Calculated properties

Nd₂Br₅ (neodymium bromide) (P2₁/m) was studied in r2SCAN+rVV10 (remark: 4f levels left out), where its formation energy relative to the convex hull equals 0.0 meV atom⁻¹, its calculated density equals 5.33 g/cc and its net non-4f magnetic moment equals 0.00 μB per formula unit.